Computed values

Formula  Symmetry  Method  Result
rhombohedral cerium oxyfluoride  -  r²SCAN+U  effective mass of electrons 4.20 mₑ
Zr-Ni compound Zr$_3$Ni$_5$  Cmcm  r²SCAN  L* 82; a* coordinate in CIELAB color space -1; b* coordinate in CIELAB colour space 4; CIELAB chroma 4